crystal	space group	system	functional	remark	result
Ag2In2Se3S	C2	point defect N_{S}, in the growth limit that most favours this defect	r2SCAN+rVV10 with HSE06 band edges	-	charge-state +1 formation energy (EF at the VB maximum) 3.93 eV; charge-state 0 formation energy (EF at the VB maximum) 3.41 eV; charge-state -1 formation energy (EF at the VB maximum) 4.03 eV
SrSnO3	Cmcm	point defect Cl_{O}, 8f site at (0, 0.37, 0.55), most favorable growth conditions for the defect	r2SCAN with HSE06 band edges	further charges may be stable	charge-state -1 formation energy (EF at the VB maximum) 8.39 eV
BiSnBS4	P21	point defect Bi_{Sn}, in the growth limit that most favours this defect	r2SCAN+rVV10 with HSE06 band edges	further charges may be stable	charge-state +1 formation energy (EF at the VB maximum) -0.69 eV; charge-state 0 formation energy (EF at the VB maximum) 0.95 eV; charge-state -1 formation energy (EF at the VB maximum) 2.39 eV
BaGeOF4	Pbcm	point defect H_{i}, in the growth limit that most favours this defect	r2SCAN with HSE06 band edges	-	charge-state +1 formation energy (EF at the VB maximum) -1.97 eV; charge-state -1 formation energy (EF at the VB maximum) 6.92 eV
wurtz-stannite Ag2CdGeS4	-	point defect Cd_{Ge}, in the growth limit that most favours this defect	r2SCAN with HSE06 band edges	-	charge-state 0 formation energy (EF at the VB maximum) 2.17 eV; charge-state -2 formation energy (EF at the VB maximum) 3.59 eV
Bi(HSeO3)(SeO3)	Cc	Sn on Bi's site, in the growth that favours it most	r2SCAN+rVV10 with HSE06 band edges	-	charge-state 0 formation energy (EF at the VB maximum) 1.95 eV; charge-state -1 formation energy (EF at the VB maximum) 4.17 eV
PNF2	Cmc21	point defect v_{N}, in the growth limit that most favours this defect	r2SCAN+rVV10 with HSE06 band edges	-	charge-state +1 formation energy (EF at the VB maximum) -1.01 eV; charge-state 0 formation energy (EF at the VB maximum) 2.20 eV; charge-state -1 formation energy (EF at the VB maximum) 6.08 eV
CdSnSbP	Cc	point defect In_{Cd}, in the growth limit that most favours this defect	r2SCAN+rVV10 with HSE06 band edges	-	charge-state +1 formation energy (EF at the VB maximum) -0.13 eV; charge-state 0 formation energy (EF at the VB maximum) 0.46 eV
GeS2	I-42d	point defect O_{S}, in the growth limit that most favours this defect	r2SCAN with HSE06 band edges	further charges may be stable	charge-state +1 formation energy (EF at the VB maximum) 0.33 eV; charge-state 0 formation energy (EF at the VB maximum) 0.45 eV
YCuSe2	C2/m	point defect As_{Se}, 4i site at (0.38, 0, 0.71), under the growth conditions most favorable for the defect	r2SCAN with HSE06 band edges	-	charge-state 0 formation energy (EF at the VB maximum) 1.94 eV; charge-state -1 formation energy (EF at the VB maximum) 2.05 eV
Mg2TaN3	C2/m	point defect O_{N}, Wyckoff position 8j (0.25, 0.17, 0.27), chemical potential limit giving the lowest defect formation energy	r2SCAN with HSE06 band edges	further charges may be stable	charge-state +1 formation energy (EF at the VB maximum) -1.55 eV
Ba2CaAl2P4	C2/m	P vacancy, site 4i at 0.47 0 0.25, in the growth that favours it most	r2SCAN+rVV10 with HSE06 band edges	further charges may be stable	charge-state +2 formation energy (EF at the VB maximum) -0.29 eV; charge-state +1 formation energy (EF at the VB maximum) -0.27 eV; charge-state 0 formation energy (EF at the VB maximum) 0.73 eV
GaAl3As4	P-43m	Al vacancy, in the growth that favours it most	r2SCAN with HSE06 band edges	further charges may be stable	charge-state +3 formation energy (EF at the VB maximum) 1.98 eV; charge-state +2 formation energy (EF at the VB maximum) 2.44 eV; charge-state +1 formation energy (EF at the VB maximum) 2.76 eV; charge-state 0 formation energy (EF at the VB maximum) 3.40 eV; charge-state -1 formation energy (EF at the VB maximum) 4.02 eV; charge-state -2 formation energy (EF at the VB maximum) 4.86 eV
Te2O3F2	P-1	point defect v_{F}, 2i site at (0.39, 0.8, 0.52), under the growth conditions most favorable for the defect	r2SCAN+rVV10 with HSE06 band edges	further charges may be stable	charge-state +1 formation energy (EF at the VB maximum) -1.60 eV; charge-state 0 formation energy (EF at the VB maximum) 1.37 eV; charge-state -1 formation energy (EF at the VB maximum) 4.11 eV
Ga2Al2As2O9	Pbam	Si on Al's site, in the growth that favours it most	r2SCAN with HSE06 band edges	further charges may be stable	charge-state +1 formation energy (EF at the VB maximum) -1.18 eV
Ag2GaBSe4	I-4	point defect v_{B}, in the growth limit that most favours this defect	r2SCAN with HSE06 band edges	further charges may be stable	charge-state +1 formation energy (EF at the VB maximum) 2.06 eV; charge-state 0 formation energy (EF at the VB maximum) 2.35 eV; charge-state -3 formation energy (EF at the VB maximum) 4.40 eV